DFT results

formula	symmetry	system	method	maximum distance from Al to its first-shell neighbors [Å]	relative volume change [%]
InAlPSb	Pmm2	at 0.5 GPa	r2SCAN	2.633	-0.796